With strained cells' levels (r2SCAN, without spin-orbit coupling), we obtain for ZnIn2GeN4 in #31 (temperature: 900, bands: hse06, carriers: electrons, doping: 19) an electron deformation potential of 4.4 eV.